Task: estimate the SevenNet-0 (machine-learned potential) result for CdHgZn2Se4 (R3m).
Answer: cell volume (hexagonal axes) 645.3 Å³, number of formula units Z 3 and volume per atom 26.89 Å³

Q: What does vdW-DF2 give for WOF4 (tungsten(VI) oxytetrafluoride) (P-1, #2)?
A: The unit-cell volume is 362.9 Å³, the number of formula units Z is 4 and the volume per atom is 15.12 Å³.

Q: What does r²SCAN give for AlHg2CuS4 (I-4, #82)?
A: The cell volume (Z = 2) is 349.0 Å³.

Task: estimate the r²SCAN result for TlPd3Na2 (P6/mmm, #191).
Answer: unit cell volume 130.4 Å³ and number of formula units Z 1